With DFT-r2SCAN, we obtain for tetragonal Ba2Ga5Ge3 [P-4m2, No. 115] an ε″ (interband, 0.5 eV) of 48, an ε″ (interband, 0.75 eV) of 31, an ε″ (interband, 1 eV) of 37, an ε″ (interband, 1.25 eV) of 29, an ε″ (interband, 1.5 eV) of 27 and an ε″ (interband, 2 eV) of 24.

With DFT-r2SCAN, we obtain for rhombohedral CaRh3Ge7 [R-3c, No. 167] an ε″ (interband, 3 eV) of 18 and an ε″ (interband, 5 eV) of 13.

Calculations on cubic MnNi4Au [F-43m, No. 216] with DFT-r2SCAN yield an ε″ (interband, 3 eV) of 13 and an ε″ (interband, 5 eV) of 4.9.

With DFT-r2SCAN, we obtain for monoclinic Zr4CoBi [P21/m, No. 11] an ε″ (interband, 3 eV) of 17 and an ε″ (interband, 5 eV) of 12.

With DFT-r2SCAN, we obtain for tetragonal Ni7AlAs2Te2 [I4/mmm, No. 139] an ε″ (interband, 3 eV) of 9.0 and an ε″ (interband, 5 eV) of 6.0.

Calculations on orthorhombic Cu2ZnGa [Pmmn, No. 59] with DFT-r2SCAN yield an ε″ (interband, 0.5 eV) of 39, an ε″ (interband, 0.75 eV) of 13, an ε″ (interband, 1 eV) of 5.8, an ε″ (interband, 1.25 eV) of 5.7, an ε″ (interband, 1.5 eV) of 5.1 and an ε″ (interband, 2 eV) of 16.

With DFT-r2SCAN, we obtain for monoclinic Y3CuSe2 [C2/m, No. 12] an ε″ (interband, 0.5 eV) of 52, an ε″ (interband, 0.75 eV) of 41, an ε″ (interband, 1 eV) of 23, an ε″ (interband, 1.25 eV) of 14, an ε″ (interband, 1.5 eV) of 11 and an ε″ (interband, 2 eV) of 6.7.

With r²SCAN+rVV10, we obtain for orthorhombic Ag2SeBr5 [Cmcm, No. 63] an ε″ (interband, 0.5 eV) of 0.00, an ε″ (interband, 0.75 eV) of 0.02, an ε″ (interband, 1 eV) of 0.11, an ε″ (interband, 1.25 eV) of 0.21, an ε″ (interband, 1.5 eV) of 0.62 and an ε″ (interband, 2 eV) of 3.2.